Calculated properties

dichlorine tetroxide (Cl2O4) [P2_1, monoclinic] | r2SCAN+D4 | total spin moment 0.00 μB per formula unit
NdOAt [P4/nmm, tetragonal] | LDA (remark: another spin order may be lower) | total spin moment 3.0 μB per formula unit
intermetallic KPt [P6_3/mmc, hexagonal] | PBE | total spin moment 0.00 μB per formula unit
intermetallic Ba2Sr6Ni [Fm-3m, cubic] | r²SCAN | total spin moment 0.5 μB per formula unit
Cu15Cd8TiSn8Te16S16 [P1, triclinic] | r2SCAN+rVV10 (remark: the magnetic order is undecided) | total spin moment 1.00 μB per formula unit
lead metagermanate (PbGeO3) [R-3, rhombohedral] | HSE06+D3 | total spin moment 0.00 μB per formula unit
Ga3Si4S3 [P3m1, trigonal] | r2SCAN+rVV10 | total spin moment 0.00 μB per formula unit
lead uranium sulfide (Pb2US4) [Pbam, orthorhombic] | r2SCAN+rVV10 | total spin moment 2.00 μB per formula unit
NiAs-type magnesium oxide [P6_3/mmc, hexagonal] | r2SCAN+U | total spin moment 0.00 μB per formula unit
cesium lanthanum oxide (CsLa3O5) [Pnma, orthorhombic] | HSEsol | total spin moment 0.00 μB per formula unit
vanadium dioxide (VO2) [Pbcn, orthorhombic] | LAK | total spin moment 1.00 μB per formula unit
intermetallic Ni2GaAl2 [P-3m1, trigonal] | r²SCAN | total spin moment 0.00 μB per formula unit
NiCr2Se3S [Cm, monoclinic] | r²SCAN | total spin moment 0.00 μB per formula unit
2H-WTe2 [P63/mmc] | r2SCAN+rVV10 | total spin moment 0.00 μB per formula unit
lithium carbide (LiC8) [R3m, rhombohedral] | r2SCAN+rVV10 | total spin moment 0.00 μB per formula unit
EuRh3B [Pm-3m] | r²SCAN | total spin moment 5.53 μB per formula unit
Cu4TeSe3 [Pmn2_1, orthorhombic] | r2SCAN+rVV10 | total spin moment 0.00 μB per formula unit
lead actinium manganese oxide (PbAc2MnO6) [P2_1/c, monoclinic] | HSE06 | total spin moment 0.00 μB per formula unit
iridium vanadium oxide (IrVO4) [I4_1md, tetragonal] | r2SCAN+U | total spin moment 1.83 μB per formula unit
intermetallic Li7Rh2Ga [Imma, orthorhombic] | r²SCAN | total spin moment 0.00 μB per formula unit
ScBeCCl [P6_3mc, hexagonal] | r²SCAN | total spin moment 0.00 μB per formula unit
beryllium hafnium zirconium chloride (BeHf4Zr2Cl12) [P-1, triclinic] | r2SCANh | total spin moment 0.00 μB per formula unit
intermetallic SrRh3Zn2 [P6/mmm, hexagonal] | r²SCAN | total spin moment 0.00 μB per formula unit